Simulation summary

| formula | symmetry | system | method | lowest optical phonon at the zone centre (negative if imaginary) [cm⁻¹] |
|---|---|---|---|---|
| As8GeSe8Sn7 | P2, No. 3 | - | rVV10 | 19.74 |
| γ-CsPbI3 | Pnma | -0.8% uniaxial strain along [100] | CHGNet 0.3.0+D3(BJ) (machine-learned potential) | 13.23 |
| Sn3Ge2S10 | P-3m1 | -2.4% biaxial strain in the (0001) plane | r2SCAN+rVV10 | 14.99 |
| GaIn2Sn3Sr2Zn2 | C2, No. 5 | - | GGA-PBEsol | 23.79 |